Within HSE06, aluminum monoxycarbide (P-4m2) is found to have a calculated energy gap of 1.9 eV. Within r2SCAN, Sc6As4TeS (C2/m) (+2% uniaxial deformation along [001], cell otherwise fixed) is found to have a calculated energy gap of 0.0 eV. Ba4B11O20F (Cmc2_1) (r²SCAN-relaxed geometry) was studied in DD-r2SCANH with spin-orbit coupling, where its calculated energy gap equals 8.8 eV. calcite-type iron borate (after r2SCAN+U structural relaxation) was studied in CAM-B3LYP, where its calculated energy gap equals 6.8 eV. CaOsFeP2 (I-4m2) was studied in r2SCAN+SOC, where its calculated energy gap equals 0.0 eV. NaAs3O4I2 (Amm2) was studied in HSE06, where its calculated energy gap equals 0.9 eV. Within LDA (VWN), MgZn5Te6 (P3m1) is found to have a calculated energy gap of 1.0 eV. Within DD-r2SCANH, YSc2InN4 (Cm) is found to have a calculated energy gap of 2.0 eV. Within HSE06, CsKPb2O3 (C2) is found to have a calculated energy gap of 2.6 eV. Within r2SCAN+rVV10, BaAgZnSb2 (I-4m2) is found to have a calculated energy gap of 0.0 eV. wurtzite zinc oxide (P6_3mc) (shear strain of +6.75% between the [0001] and [1-100] directions) was studied in HSE06, where its calculated energy gap equals 2.4 eV. In experiments on unstrained ZnO (wurtzite, P63mc), the band gap is 3.37 eV (bulk). C8H9NOS (P-1) (at a pressure of 4.5 GPa) was studied in HISS, where its calculated energy gap equals 4.7 eV.